compound; symmetry; functional; result
WMo4C3; I4/mcm, #140; PET-MAD-S 1.6 (machine-learned potential); "cell volume (32 atoms) 366.1 Å³; volume per atom 11.44 Å³"
CuAuO2; R-3m, #166; GGA-PBEsol; unit cell volume (hexagonal axes, Z = 3) 168.1 Å³
PbF3; R-3, #148; r2SCAN+rVV10; unit cell volume (hexagonal axes, 24 atoms) 323.5 Å³
La2RuAlO6; P4/mmm, #123; CHGNet 0.3.0 (machine-learned potential); conventional cell volume (Z = 1) 119.2 Å³
La6Ru3I2; C2/m; r2SCAN meta-GGA; "cell volume V 764.7 Å³; number of formula units Z 2"
ordered Cd0.4Hg0.6S0.6Se0.4; Imm2, #44; GGA-PBEsol; "unit cell volume 531.6 Å³; number of atoms in the cell 20; volume per atom 26.58 Å³"
α-tungsten monoboride; I4_1/amd, #141; r2SCAN meta-GGA; "cell volume V 165.4 Å³; number of formula units Z 8"
VMo2Cr; Fm-3m, #225; r2SCAN meta-GGA; unit cell volume (Z = 4) 222.4 Å³
Ta2As3; C2/m; SevenNet-l3i5 (machine-learned potential); unit cell volume (20 atoms) 382.1 Å³
Cs2Ba2STe2; C2/m, #12; HSE06 hybrid DFT; "volume of the conventional unit cell 644.3 Å³; number of atoms in the cell 14; volume per atom 46.02 Å³"
Hf6CuTe2; P-62m, #189; r2SCAN meta-GGA; unit-cell volume (Z = 1) 185.7 Å³
Ba2PtGa; R3m, #160; rev-vdW-DF2; conventional cell volume (hexagonal axes, 12 atoms) 443.6 Å³
ordered In0.5Al0.5P0.75As0.25; Cm, #8; GGA-PBE; volume of the unit cell (16 atoms) 386.9 Å³
Na2Mg2P3O9N; P213; r2SCAN meta-GGA; "volume of the conventional unit cell (68 atoms) 788.8 Å³; volume per atom 11.60 Å³"
Ba2ScF8; C2/m; r2SCAN meta-GGA; "volume of the unit cell (Z = 2) 331.5 Å³; volume per atom 15.07 Å³"
CdHg2Zn2Te5; R3m; SevenNet-0 (machine-learned potential); "conventional cell volume (hexagonal axes) 1011 Å³; number of formula units Z 3"
LaRu2Ga2B; P4/mmm, #123; MS2; "unit cell volume 97.44 Å³; number of formula units Z 1"
Mn2VWO6; P1, #1; r2SCAN+U; unit-cell volume (10 atoms) 110.4 Å³
La5Sb3; P63/mcm; revTPSS; "volume of the conventional unit cell (Z = 2) 518.7 Å³; volume per atom 32.42 Å³"
In3PAsSb; Imm2, #44; revPBE; "volume of the unit cell (12 atoms) 373.5 Å³; volume per atom 31.13 Å³"
AuSnAs; R3m, #160; PET-MAD-S 1.6+D3(BJ) (machine-learned potential); "cell volume (hexagonal axes) 261.4 Å³; number of formula units Z 3"
SrYPt4C4; F222, #22; revPBE; "conventional cell volume 593.5 Å³; number of atoms in the cell 40; volume per atom 14.84 Å³"
Ta4Nb2C3; P3m1, #156; HSE06 hybrid DFT; "volume of the unit cell 124.1 Å³; number of formula units Z 1; volume per atom 13.79 Å³"
LuCdPO; R-3m; MACE-MPA-0 (machine-learned potential); "unit cell volume (hexagonal axes) 428.1 Å³; number of atoms in the cell 24; volume per atom 17.84 Å³"
Ta2Co; I4/mcm, #140; GGA-PBEsol; "cell volume 180.7 Å³; number of atoms in the cell 12"
RbClO3 (rubidium chlorate); R3m, #160; HSE06+D3; "volume of the conventional unit cell (hexagonal axes, 15 atoms) 255.3 Å³; volume per atom 17.02 Å³"
L12 TaIr3; -; GGA-PBE; "conventional cell volume 60.39 Å³; number of atoms in the cell 4"
NaCr2F6; Cccm, #66; r2SCAN+U; "unit-cell volume 520.6 Å³; number of atoms in the cell 36"
ordered Ga0.6In0.4P0.8Sb0.2; Imm2, #44; PET-MAD-S 1.6 (machine-learned potential); "unit cell volume (20 atoms) 478.3 Å³; volume per atom 23.92 Å³"
MoSi; P-6m2, #187; r2SCAN meta-GGA; "volume of the unit cell 29.56 Å³; number of formula units Z 1; volume per atom 14.78 Å³"
Ni2AgCuAl6; P3m1; GGA-PBEsol; "unit cell volume 146.6 Å³; number of atoms in the cell 10; volume per atom 14.66 Å³"
La2CoN2; I4/mmm; r2SCAN meta-GGA; cell volume V (Z = 2) 172.3 Å³